First-principles data

Crystal  Space group  Theory  Result
AcBi₁₂Sc₁₁O₃₆ (actinium bismuth scandium oxide)  P1, #1  r2SCAN  volume of the unit cell (Z = 1) 838.8 Å³
ZnCd₃S₂Se₂  Cmm2, #35  PET-OMat-S (machine-learned potential)  unit cell volume (16 atoms) 421.3 Å³
LiAgIn₂Se₄ (lithium silver indium selenide)  I4̄, #82  HSE06  conventional cell volume (16 atoms) 437.2 Å³
Al₂CuO₄ spinel  -  PBEsol  volume of the unit cell (Z = 8) 533.8 Å³
KO  Cmce  HSE06  volume of the conventional unit cell 307.3 Å³; number of atoms in the cell 16
ErSi2  P6/mmm  vdW-DF-cx  unit cell volume 54.81 Å³; number of formula units Z 1
MgBe₂O₃ (magnesium beryllium oxide)  Pbcn, #60  HSE06  unit cell volume (24 atoms) 195.6 Å³
CsKHgGe (cesium potassium mercury germanide)  Ama2, #40  r²SCAN+rVV10  unit cell volume (16 atoms) 584.2 Å³
Fr₂Na₃Br₅ (francium sodium bromide)  C2/m, #12  r2SCAN  volume of the conventional unit cell 725.0 Å³; number of atoms in the cell 20
SnThRbCsS₄  P2/m, #10  mBEEF  volume of the conventional unit cell (Z = 1) 248.9 Å³
Co₈GeSi₇  R3, #146  GFN1-xTB (tight binding)  unit cell volume (hexagonal axes) 554.3 Å³; number of formula units Z 3
Sr₅Ga₂As₆ (strontium gallium arsenide)  Pbam, #55  r2SCAN  conventional cell volume (Z = 2) 710.3 Å³
KSi₂N₃  Cmc2₁, #36  HSE06  volume of the conventional unit cell 267.8 Å³; number of atoms in the cell 24
BaMgSe₂ (barium magnesium selenide)  Pmmn, #59  LDA  volume of the conventional unit cell (Z = 2) 217.8 Å³; volume per atom 27.22 Å³
TaTiCN  P31m, #157  PET-OMat-S (machine-learned potential)  unit cell volume (Z = 3) 138.0 Å³
AlBNP  Pmm2, #25  PBE+D3(BJ)  cell volume V 44.00 Å³; number of formula units Z 1